First-principles data

We ran HSE06 with r²SCAN's spin-orbit shift on monolayer ZrNBr stacked on monolayer WS₂ and found that its calculated Eg(WS₂) is 2.044 eV and its calculated Eg(ZrNBr) is 2.579 eV.

When CaI2 on GeI2 is calculated with HSE06 with r²SCAN's spin-orbit shift, the calculated Eg(GeI₂) is 2.66 eV and the calculated Eg(CaI₂) is 4.65 eV.

We ran HSE06 with r²SCAN's spin-orbit shift on PdS2 on ZrSe2 and found that its calculated Eg(ZrSe₂) is 1.075 eV and its calculated Eg(PdS₂) is 2.214 eV.

When monolayer WTeS stacked on monolayer MgPSe₃ is calculated with HSE06 with r²SCAN's spin-orbit shift, the calculated Eg(MgPSe₃) is 3.039 eV and the calculated Eg(WTeS) is 1.649 eV.

When monolayer TiNBr stacked on monolayer In2Se3-tet is calculated with HSE06 with r²SCAN's spin-orbit shift (remark: unreliable, as it has next to no gap), the calculated Eg(In₂Se₃-tet) is 1.50 eV and the calculated Eg(TiNBr) is 1.60 eV.

When monolayer WS₂ stacked on monolayer GeI₂ is calculated with HSE06 with r²SCAN's spin-orbit shift, the calculated Eg(GeI₂) is 2.66 eV and the calculated Eg(WS₂) is 2.04 eV.

We ran HSE06 with r²SCAN's spin-orbit shift on monolayer ZrSeS stacked on monolayer HfNCl and found that its calculated Eg(HfNCl) is 3.37 eV and its calculated Eg(ZrSeS) is 1.38 eV.

When monolayer MoSeTe stacked on monolayer MoSi₂N₄ is calculated with HSE06 with r²SCAN's spin-orbit shift, the calculated Eg(MoSi₂N₄) is 2.40 eV and the calculated Eg(MoSeTe) is 1.59 eV.

When monolayer WSe₂ stacked on monolayer MgPSe₃ is calculated with HSE06 with r²SCAN's spin-orbit shift, the calculated Eg(MgPSe₃) is 3.04 eV and the calculated Eg(WSe₂) is 1.72 eV.

When monolayer WS₂ stacked on monolayer GaTe is calculated with HSE06 with r²SCAN's spin-orbit shift, the calculated Eg(GaTe) is 2.11 eV and the calculated Eg(WS₂) is 2.04 eV.

When monolayer SnS₂ stacked on monolayer WSi₂N₄ is calculated with HSE06 with r²SCAN's spin-orbit shift, the calculated Eg(WSi₂N₄) is 2.73 eV and the calculated Eg(SnS₂) is 2.46 eV.